{"compound": "Ca1 Pd2 Sr1 Zn1", "space_group": "No. 44", "method": "AM05", "unit cell volume (10 atoms) [Å³]": 219.3, "volume per atom [Å³]": 21.93}
{"compound": "Ra3In2O5Cl2", "space_group": "I4/mmm", "method": "DFT-r2SCAN", "unit-cell volume (Z = 2) [Å³]": 478.3}
{"compound": "Cd1 Hg1 S4 Zn2", "space_group": "No. 1", "method": "DFT-HSE06", "cell volume (16 atoms) [Å³]": 363.3}
{"compound": "ferroelectric lithium metaniobate", "method": "DFT-PBEsol", "unit cell volume (hexagonal axes, Z = 6) [Å³]": 315.1}